First-principles data

Crystal	Symmetry	System	Method	Remark	Result
CoMnPt$_{6}$	C2/m	-	DFT-r2SCAN	-	mean Bader charge (Mn) 1.10 e; mean Bader charge (Co) 0.74 e; mean Bader charge (Pt) -0.31 e
AgAu$_{3}$In$_{3}$Pd$_{2}$	P$\bar{6}$2m	-	DFT-r2SCAN	-	field gradient Vzz (In) -5.13 ×10²¹ V/m²; field gradient's asymmetry (In) 0.62; quadrupole coupling size (In) 95.7 MHz; highest NQR line (In) 15.4 MHz
Al$_{2}$MgO$_{6}$Ti	R3	Mg$_{\mathrm{Al}}$ defect, Wyckoff site 3a, x = 0, y = 0, z = 0.71	r2SCAN with HSE06 band edges	further charges may be stable	unpaired electrons (charge 0) 1; unpaired electrons (charge -1) 0.00
MgPt$_{2}$Zn$_{3}$	P6/mmm	-	DFT-r2SCAN	-	resistivity times mean free path along worst axis 18.7 ×10⁻¹⁶ Ω m²
Hf(CN2)2	Pbcn	-	DFT-r2SCAN	-	r2SCAN gap without the coupling 3.11 eV
Ca$_{4}$O$_{10}$Ti$_{3}$	I4/mmm	pressure: 5 GPa	DFT-PBEsol	-	theoretical smallest direct gap 2.245 eV
FeGaIrNi	F$\bar{4}$3m	-	DFT-r2SCAN	-	magnetisation 0.92 T; spin polarisation at Fermi level -58 %
TiGe	Pnma	-	DFT-r2SCAN	-	volume 16 Å³/atom
CInNbTa	P$\bar{3}$m1	keeping the NbVInC lattice	SevenNet-l3i5 (machine-learned potential)	-	bulk modulus 218 GPa
CoKSe$_{3}$U	Cmcm	calculated at 300 K	r2SCAN+rVV10	-	frequency below which heat is carried (50%) 40 cm-1; frequency below which heat is carried (90%) 110 cm-1
La$_{2}$LiO$_{6}$V	P$\bar{1}$	-	DFT-r2SCAN	-	strongest infrared line 882 cm-1; strongest infrared line's intensity 1060 km/mol; total infrared intensity 7786 km/mol; highest polar longitudinal frequency 947 cm-1
CoGaGe	F$\bar{4}$3m	(110) surface, spin polarisation off	DFT-r2SCAN	-	work function 4.7 eV
AlSe$_{5}$Sr$_{2}$Tb	Cmc2$_{1}$	H$_{\mathrm{i}}$ defect, growth conditions giving the lowest defect formation energy	r2SCAN+rVV10 with HSE06 band edges	-	formation energy with Fermi level in mid gap 1.61 eV
RhRu$_{3}$	P6$_{3}$/mmc	-	DFT-PBEsol	-	density 12.59 g/cm³; states at Fermi level 1.10 per eV per atom
Mn3Co3Si2	Pn-3m	-	DFT-r2SCAN	-	net magnetic moment 1.0 μB/atom
Pd$_{2}$Yb$_{5}$	C2/c	-	DFT-r2SCAN	-	field gradient Vzz (Pd) 4.51 ×10²¹ V/m²; field gradient's asymmetry (Pd) 0.28; quadrupole coupling size (Pd) 72.0 MHz; highest NQR line (Pd) 21.3 MHz
Cd3MgS3Te	R3m	-	WC	-	theoretical band gap 1.0 eV
epsilon-indium(II) selenide	-	under +1.12% shear between [1$\bar{1}$00] and [0001]	HSE06+D3	-	mean distance to the nearest neighbour 2.639 Å; shortest distance from In to its first shell of neighbours 2.638 Å; longest distance from In to its first shell of neighbours 2.790 Å
Cs3AuO	Pm-3m	-	DFT (LDA)	-	lowest optical phonon at the zone centre (negative if imaginary) -62.90 cm⁻¹
kyanite (Al2SiO5)	P-1	(001) surface, ending in 2 O over Al and O, from the bulk band edges	DFT-r2SCAN	-	surface ionization energy 8.1 eV
AgLa$_{5}$Pb$_{3}$	P6$_{3}$/mcm	-	DFT-r2SCAN	has imaginary modes	most imaginary phonon frequency -30 cm-1; highest phonon frequency 117 cm-1
Bi2OS2	P4/nmm	-	perturbation theory (r2SCAN)	-	electronic permittivity, as AMSET was given it 13.5
As$_{2}$RhSi$_{3}$	P1	-	DFT-r2SCAN	-	electrons per atom (filled shells, As 4p) 3.5; band centre from the valence band top (filled shells, As 4p) -3.51 eV
Al$_{2}$Cu$_{4}$La$_{3}$	C2/m	-	DFT-r2SCAN	-	elastic constant (C44) 38.8 GPa; elastic constant (C55) 20.3 GPa; elastic constant (C66) 24.8 GPa; elastic constant (C15) -7.9 GPa; elastic constant (C25) -0.4 GPa; elastic constant (C35) -0.9 GPa